{"formula": "Ca4Ta6O19", "sg": "I23", "case": "Zr-for-Ta substitution", "xc": "r²SCAN, against HSE06's band edges", "defect's donor level, below the conduction-band bottom [eV]": 3.15, "defect's deepest level, from the nearer band edge [eV]": 1.14, "defect's acceptor level, above the valence-band top [eV]": 1.14}
{"formula": "AlTeBr", "sg": "P21/c", "xc": "r²SCAN+rVV10", "energy above hull [meV/atom]": 9, "cohesive energy [eV/atom]": 3.44, "density [g/cm³]": 4.02, "formation energy with spin-orbit coupling [eV/atom]": -0.853}
{"formula": "Ca3Ni2Sn3", "sg": "Cmcm", "xc": "r2SCAN meta-GGA", "colour CIELAB (L*)": 76, "colour CIELAB (a*)": -2, "colour CIELAB (b*)": 4, "colour CIELAB (C*)": 5}
{"formula": "CsCoMo2O8", "sg": "C2/m", "xc": "r²SCAN+U", "mean electron effective mass [m_e]": 2.50}
{"formula": "zircon (ZrSiO4)", "case": "N-for-O substitution next to a La-for-Zr substitution", "xc": "HSE06 hybrid DFT", "remark": "La_Zr–N_O(+4) may not be converged; La_Zr–N_O(+3) may not be converged; the host may rearrange around La_Zr–N_O(+3); the host may rearrange around La_Zr–N_O(+4)", "transition level above valence band (+4/+3) [eV]": 0.82, "transition level below conduction band (+4/+3) [eV]": 5.63}
{"formula": "PbFeIn2O6", "sg": "R3", "xc": "HSE06 hybrid DFT", "computed band gap [eV]": 0.00}
{"formula": "interface between PdPb2 and β-Ga2O3 (100)", "xc": "r2SCAN meta-GGA", "interface energy [J/m²]": 1.00}
{"formula": "Ca5Ga2Sb6", "sg": "Pbam", "xc": "HSE06 + spin-orbit coupling", "undoped conductivity over relaxation time (c, 300 K) [×10¹⁸ per Ω m s]": 0.021, "undoped conductivity over relaxation time (c, 600 K) [×10¹⁸ per Ω m s]": 1.1, "undoped conductivity over relaxation time (c, 900 K) [×10¹⁸ per Ω m s]": 4.6}
{"formula": "HfNb8B12", "sg": "Immm", "xc": "r2SCAN meta-GGA", "volume [Å³/atom]": 10.6}
{"formula": "BaGeSi3O9", "sg": "P-6c2", "case": "p-type conduction", "xc": "r²SCAN + spin-orbit coupling", "Seebeck coefficient at 300 K (doping 1e+18 per cm³) [μV/K]": 696, "Seebeck coefficient at 300 K (doping 1e+19 per cm³) [μV/K]": 497, "Seebeck coefficient at 300 K (doping 1e+20 per cm³) [μV/K]": 299, "Seebeck coefficient at 300 K (doping 1e+21 per cm³) [μV/K]": 107}
{"formula": "Sr2PtCu3", "sg": "Pmm2", "xc": "r2SCAN meta-GGA", "electrons per atom (filled shells, Pt 5d)": 9.5, "band centre from the Fermi level (filled shells, Pt 5d) [eV]": -2.85, "electrons per atom (filled shells, Cu 3d)": 9.8, "band centre from the Fermi level (filled shells, Cu 3d) [eV]": -2.76}
{"formula": "interface between ReB2 and AlAs (001)", "xc": "r²SCAN with HSE06 band edges", "remark": "this method failed its lab check", "electron barrier [eV]": 1.11, "hole barrier [eV]": 0.88}
{"formula": "Ga2Al3N5", "sg": "R3m", "case": "-1.2% biaxial strain in the (0001) plane", "xc": "DFT (PBEsol)", "volume [Å³/atom]": 10.6}
{"formula": "MoTeSe", "sg": "P-3m1", "xc": "HSE06 hybrid DFT", "computed least direct gap [eV]": 1.63, "computed band gap with spin-orbit coupling [eV]": 0.93, "computed least direct gap with spin-orbit coupling [eV]": 1.51}
{"formula": "Sc3Co8Ge", "sg": "R3m", "xc": "r2SCAN meta-GGA", "formation energy [eV/atom]": -0.21}
{"formula": "YPt5Al2", "sg": "I4/mmm", "xc": "r2SCAN meta-GGA", "bulk modulus [GPa]": 190}
{"formula": "Ni2Ga2Al", "sg": "P-3m1", "xc": "r2SCAN meta-GGA", "phonon-limited resistivity at 300 K [μΩ cm]": 6.0}
{"formula": "Cs2Ni3S4", "sg": "P63/mmc", "case": "S monovacancy, on the 4e position, fractional coordinates 0, 0, 0.15", "xc": "r²SCAN+rVV10 with HSE06 band edges", "transition level above valence band (+1/0) [eV]": 0.70, "transition level below conduction band (+1/0) [eV]": 1.68, "transition level above valence band (0/-1) [eV]": 1.98, "transition level below conduction band (0/-1) [eV]": 0.40}
{"formula": "ErAgSn", "sg": "P63mc", "xc": "r2SCAN meta-GGA", "interband ε2 (3 eV)": 13, "interband ε2 (5 eV)": 7.8}
{"formula": "KCeThTe6", "sg": "Amm2", "xc": "r²SCAN+rVV10", "electrons per atom (filled shells, Th 5f)": 0.6, "band centre from the Fermi level (filled shells, Th 5f) [eV]": -1.48, "electrons per atom (filled shells, Te 5s)": 1.8, "band centre from the Fermi level (filled shells, Te 5s) [eV]": -10.62, "electrons per atom (filled shells, Te 5p)": 4.3, "band centre from the Fermi level (filled shells, Te 5p) [eV]": -2.16}
{"formula": "Au2AgGa", "sg": "R-3m", "xc": "HSE06 hybrid DFT", "computed band gap [eV]": 0.00}
{"formula": "Cr2NiB2", "sg": "Immm", "xc": "r2SCAN meta-GGA", "volume [Å³/atom]": 8.7}
{"formula": "BaSrNF", "sg": "R3m", "xc": "r2SCAN meta-GGA", "remark": "signs depend on the cell's orientation", "electrons' part of the Pockels coefficient (r22) [pm/V]": 6.89, "electrons' part of the Pockels coefficient (r13) [pm/V]": 3.88, "electrons' part of the Pockels coefficient (r51) [pm/V]": 5.31, "electrons' part of the Pockels coefficient (r33) [pm/V]": 0.56}
{"formula": "SrPd4Ag8", "sg": "I4/mmm", "xc": "r2SCAN meta-GGA", "reflectance (450 nm) [%]": 48, "reflectance (550 nm) [%]": 53, "reflectance (633 nm) [%]": 58, "reflectance (650 nm) [%]": 60}